Simulation summary

Calculations on La4Ge2Bi [No. 122] with r2SCAN yield a Ge 4p orbital occupancy per atom of 3.0, an occupied Ge 4p band center relative to the Fermi level of -1.58 eV, a Bi 6s orbital occupancy per atom of 1.6, an occupied Bi 6s band center relative to the Fermi level of -10.93 eV, a Bi 6p orbital occupancy per atom of 3.6 and an occupied Bi 6p band center relative to the Fermi level of -2.49 eV.

Calculations on Ga2GeSbAs [No. 44] with r2SCAN yield an electronic part of the relative permittivity at the r²SCAN level of 15.02.

Calculations on Sm2GeB2O8 [No. 60] with r2SCAN yield an electron DOS mass mde of 0.74 mₑ, a Nc at 300 K of 1.6e+19 cm^-3, an E_CB2 − E_CB1 of 0.14 eV, a hole effective mass mp* of 7.4 mₑ, a hole density-of-states effective mass of 13 mₑ and an effective density of states for holes at T = 300 K of 1.1e+21 cm^-3.

With HISS+SOC, we obtain for Sc2Sb(101) surface [No. 129] (film thickness 7.3 Å) an E_vac − E_VBM of 2.4 eV.

With r2SCAN, we obtain for SrAu2Ga [No. 166] a DOS at EF of 0.40 per eV per atom.

Calculations on crystalline MoTi/HfO2, with 7 O/nm² at the interface with r²SCAN with HSE06 band edges (remark: a learned potential made the glass; doubtful) yield an EF − Ev at the interface of 3.994 eV.

Calculations on Mg5CdO6 [No. 12] with r2SCAN yield an energy above the ground-state hull of 55 meV atom⁻¹, an E_coh of 4.85 eV per atom and a mass per unit volume of 4.56 g/cm3.

With r²SCAN shifted to the HSE06 gap, we obtain for TaVCo2Ge2 [No. 6] a theoretical absorption edge offset above Eg of 0.49 eV, a direct optical absorption onset E_onset at 10 μm⁻¹ of 2.27 eV, an α at 589 nm (direct transitions only) of 1.9 per μm and an ideal PCE at 0.5 μm absorber thickness (direct transitions only) of 17.1 %.

With r²SCAN+rVV10, we obtain for C9H9BN6O3 [No. 176] an effective mass of electrons of 1.70 mₑ.

With r²SCAN+rVV10 with HSE06 band edges, we obtain for the point defect Cd_Rb in rock salt rubidium hydride [No. 225] (at the chemical potentials of the host's decomposition phases) a formation energy in the +1 charge state with the Fermi level at the valence band maximum of -0.94 eV, a formation energy in the 0 charge state with the Fermi level at the valence band maximum of 2.04 eV and a formation energy in the -1 charge state with the Fermi level at the valence band maximum of 4.60 eV.

With r²SCAN+rVV10, we obtain for CsLiHgS2 [No. 67] (absolute temperature 300 K) a κL ∥ a (within one 100 nm grain) of 1.4 W m⁻¹ K⁻¹, a single-grain lattice thermal conductivity κl (b axis, 100 nm grain) of 0.64 W m⁻¹ K⁻¹ and a lattice thermal conductivity along the c axis within a single 100 nm grain of 0.98 W m⁻¹ K⁻¹.

With GW (G0W0 from r²SCAN), we obtain for ordered Mg0.5Hg0.5O [No. 15] a theoretical minimum direct band gap of 4.01 eV, a QP renormalization factor Z_VBM of 0.77, a Z(CBM) of 0.80, a theoretical E_gap with SO coupling of 3.68 eV and a theoretical lowest direct energy gap with spin–orbit effects of 3.94 eV.